Simulation summary

* Ti5Co6Al in Immm: DFT (r2SCAN) shear modulus 99.6 GPa, modulus of elasticity 249 GPa, Poisson ratio (ν) 0.25, mass per unit volume 6.58 g/cm³, bulk modulus 166 GPa, universal anisotropic index 0.02
* LaNiBi in F-43m, (110) surface, 9.4 Å film: HSEsol surface electron affinity (EA) 2.83 eV
* SrMg3Ge2 in C2/m: DFT (r2SCAN) (remark: metallic, and in good metals electrons carry most of the heat) K/G 1.48, speed of longitudinal sound waves 5.04 km s⁻¹, vt 3.00 km s⁻¹, mean sound velocity vm 3.32 km s⁻¹, Debye temperature 347 K, minimum lattice thermal conductivity κ_min 0.75 W m-1 K-1
* ZnTiN2 in P3m1: DFT (PBEsol) effective mass of electrons 1.47 m_0